Formula, Symmetry, Functional, Result
Sc-Zr compound Sc4Zr, Cmmm, DFT (r2SCAN), ρ × λ (worst axis) 45.0 ×10⁻¹⁶ Ω m²
palladium platinum antimonide PdPt6Sb2, Immm, DFT (r2SCAN), ρ × λ (worst axis) 28.8 ×10⁻¹⁶ Ω m²
orthorhombic PdSe2, -, r2SCAN+rVV10, ρ × λ (worst axis) 852 ×10⁻¹⁶ Ω m²
Mg-Pd-Al compound Mg3Pd12Al, P4/mmm, DFT (r2SCAN), ρ × λ (worst axis) 11.3 ×10⁻¹⁶ Ω m²
Zr-Pd-In compound Zr2Pd9In, P4/mmm, DFT (r2SCAN), ρ × λ (worst axis) 37.5 ×10⁻¹⁶ Ω m²
V6MnGa, Amm2, DFT (r2SCAN), ρ × λ (worst axis) 15.5 ×10⁻¹⁶ Ω m²; spin polarization of the current 22 %
lanthanum gold sulfide La6AuS5, C2/m, r2SCAN+rVV10, ρ × λ (worst axis) 39.6 ×10⁻¹⁶ Ω m²
Zr2TiNi3PdAs4, Pm, DFT (r2SCAN), ρ × λ (worst axis) 234 ×10⁻¹⁶ Ω m²
La8Sb4AsSe3, R-3m, r2SCAN+rVV10, ρ × λ (worst axis) 25.5 ×10⁻¹⁶ Ω m²
Ti-Mn-Fe compound Ti4MnFe3, P4/mmm, DFT (r2SCAN), ρ × λ (worst axis) 36.4 ×10⁻¹⁶ Ω m²
Pt-Cu-Ga compound Pt4Cu2Ga, P1, DFT (r2SCAN), ρ × λ (worst axis) 28.0 ×10⁻¹⁶ Ω m²
lanthanum yttrium germanide La2Y3Ge4, P21/c, DFT (r2SCAN), ρ × λ (worst axis) 95.9 ×10⁻¹⁶ Ω m²; spin polarization of the current 18 %
Y-Ru-Sn compound Y2RuSn2, C2/m, DFT (r2SCAN), ρ × λ (worst axis) 61.7 ×10⁻¹⁶ Ω m²
MgPd2Zn3, C2/m, DFT (r2SCAN), ρ × λ (worst axis) 15.2 ×10⁻¹⁶ Ω m²
potassium thallium telluride K2TlTe2, Ibam, r2SCAN+rVV10, ρ × λ (worst axis) 284 ×10⁻¹⁶ Ω m²
Hf-Ir-Al compound Hf2Ir3Al9, Cmcm, DFT (r2SCAN), ρ × λ (worst axis) 129 ×10⁻¹⁶ Ω m²